Mn₃Ni/a-SiO₂ by r²SCAN (remark: a learned potential made the glass) -> effective work function 4.271 eV, work function of the parted electrode 4.475 eV, unrelaxed work of separation 0.902 J/m²
Nb₃Si/a-HfO₂ by r²SCAN (remark: a learned potential made the glass; this method failed a lab check: effective work function on HfO₂) -> effective work function 3.78 eV
crystalline NbWC2 on amorphous Al2O3 with 2 O/nm² between them by r²SCAN (remark: a learned potential made the glass; this method failed its lab check) -> effective work function 5.197 eV